Computed values

When Ti₆MoAl₅ (Cmmm) is calculated with DFT-r2SCAN, the resistivity times mean free path along worst axis is 31.1 ×10⁻¹⁶ Ω m² and the spin polarisation of current is 20 %.